formula & space group & case & theory & remark & result \\
\hline
alpha-Al2O3 & R-3c & Ge on Al's site next to Mg on Al's site & r²SCAN & - & binding energy (positive if they attract) (Ge_Al(+1) + Mg_Al(-1) → Ge_Al–Mg_Al(0)) 0.60 eV; binding energy (positive if they attract) (Ge_Al(-1) + Mg_Al(-1) → Ge_Al–Mg_Al(-2)) -0.37 eV \\
monoclinic HfO2 & - & Ca-on-Hf substitution complexed with a Mg-on-Hf substitution & HSE & Ca_Hf–Mg_Hf(-4) may not be converged & binding energy (positive if they attract) (Fermi level at mid-gap) -0.67 eV; binding energy (positive if they attract) (Fermi level at the conduction band's bottom) -0.67 eV \\
ZnO & - & Si-on-Zn substitution complexed with a Sn-on-Zn substitution & r²SCAN & Si_Zn–Sn_Zn(+4) may not be converged & binding energy (positive if they attract) (Si_Zn(+2) + Sn_Zn(+2) → Si_Zn–Sn_Zn(+4)) -1.54 eV \\
4H-SiC & P63mc & vacancy of Si next to a vacancy of Si & HSE & v_Si–v_Si(-3) can rearrange into a lower defect; the host may rearrange around v_Si–v_Si(-3); v_Si can rearrange into a lower defect & binding energy (positive if they attract) (v_Si(-2) + v_Si(-1) → v_Si–v_Si(-3)) -0.84 eV \\
GaN & - & Be-on-Ga substitution complexed with a Li-on-Ga substitution & r²SCAN & the host may rearrange around Be_Ga–Li_Ga(0) & binding energy (positive if they attract) (Be_Ga(0) + Li_Ga(0) → Be_Ga–Li_Ga(0)) 0.52 eV \\
β-Ga2O3 & - & Si-on-Ga substitution complexed with a Sn-on-Ga substitution & HSE & - & binding energy (positive if they attract) (Si_Ga(+1) + Sn_Ga(+1) → Si_Ga–Sn_Ga(+2)) -0.30 eV \\
Si & - & Ga at a substitutional site complexed with a C interstitial defect & HSE & the host may rearrange around Ga_Si–C_i(+1) & binding energy (positive if they attract) (Fermi level at the valence band's top) 1.23 eV \\
rutile SnO2 & P42/mnm & Ga on Sn's site next to a vacancy of O & HSE & - & binding energy (positive if they attract) (Fermi level at the valence band's top) 0.54 eV; binding energy (positive if they attract) (Fermi level at mid-gap) 1.49 eV; binding energy (positive if they attract) (Fermi level at the conduction band's bottom) 0.69 eV; binding energy (positive if they attract) (between neutral defects) 2.84 eV \\
β-Si3N4 & P63/m & P on Si's site next to a vacancy of Si & PBE0 & the host may rearrange around P_Si–v_Si(-1); P_Si–v_Si can rearrange into a lower defect; v_Si can rearrange into a lower defect & binding energy (positive if they attract) (P_Si(+1) + v_Si(-2) → P_Si–v_Si(-1)) 2.00 eV \\
α-quartz SiO2 & P3221 & As on Si's site next to a vacancy of O & HSE & the host may rearrange around As_Si–v_O(+1) & binding energy (positive if they attract) (As_Si(+1) + v_O(0) → As_Si–v_O(+1)) 2.75 eV \\
α-quartz GeO2 & P3121 & Hf on Ge's site next to Y on Ge's site & PBE0 & the host may rearrange around Hf_Ge–Y_Ge(+1); a lower state of Hf_Ge–Y_Ge(+1) may be missing; Y_Ge can rearrange into a lower defect; the host may rearrange around Y_Ge(+1) & binding energy (positive if they attract) (Hf_Ge(0) + Y_Ge(+1) → Hf_Ge–Y_Ge(+1)) 0.39 eV \\
Si2N2O & #36 & Al-on-Si substitution complexed with an O-on-N antisite defect & HSE & the host may rearrange around Al_Si–O_N(-2) & binding energy (positive if they attract) (Al_Si(-1) + O_N(-1) → Al_Si–O_N(-2)) -0.32 eV \\
c-BAs & - & C-on-As substitution complexed with a B-site vacancy & HSE & - & binding energy (positive if they attract) (Fermi level at the valence band's top) 1.00 eV; binding energy (positive if they attract) (Fermi level at mid-gap) 0.25 eV; binding energy (positive if they attract) (Fermi level at the conduction band's bottom) -0.65 eV; binding energy (positive if they attract) (between neutral defects) 1.00 eV \\
monoclinic ZrO2 & P21/c & N on O's site next to interstitial F & PBE0 & N_O–F_i can rearrange into a lower defect; F_i can rearrange into a lower defect & binding energy (positive if they attract) (N_O(-1) + F_i(-1) → N_O–F_i(-2)) -0.10 eV \\
ZnGaInO4 & #10 & W-on-In substitution complexed with a Zn-on-Ga antisite defect, modeled as an ordered alloy & HSE & W_In(+3) may not be converged & binding energy (positive if they attract) (W_In(+3) + Zn_Ga(-1) → W_In–Zn_Ga(+2)) 0.95 eV \\
MgO & - & Ga-on-Mg substitution complexed with a Ti-on-Mg substitution & HSE & - & binding energy (positive if they attract) (Ga_Mg(+1) + Ti_Mg(+2) → Ga_Mg–Ti_Mg(+3)) -0.87 eV; binding energy (positive if they attract) (Ga_Mg(+1) + Ti_Mg(+1) → Ga_Mg–Ti_Mg(+2)) -0.41 eV; binding energy (positive if they attract) (Ga_Mg(+1) + Ti_Mg(0) → Ga_Mg–Ti_Mg(+1)) -0.01 eV; binding energy (positive if they attract) (Ga_Mg(-1) + Ti_Mg(0) → Ga_Mg–Ti_Mg(-1)) 0.23 eV \\